Simulation summary

Task: estimate the r²SCAN result for Ca2MgO6W [P2_1/c, #14].
Answer: volume of the conventional unit cell 231.2 Å³, number of formula units Z 2 and volume per atom 11.56 Å³

Task: estimate the SevenNet-l3i5 (machine-learned potential) result for CsCl-type CsI [Pm-3m, #221].
Answer: unit cell volume (2 atoms) 101.9 Å³

Q: What does r²SCAN give for BeAlB [F-43m]?
A: The unit cell volume (12 atoms) is 121.3 Å³ and the volume per atom is 10.11 Å³.

Task: estimate the r²SCAN result for C4Si3Ti [P-4m2, #115].
Answer: volume of the unit cell (8 atoms) 88.18 Å³ and volume per atom 11.02 Å³